DFT results

CaMn2P2 (101) (I4/mmm), P termination above Mn, from the bulk band edges by DFT-HSE06 → surface electron affinity 4.41 eV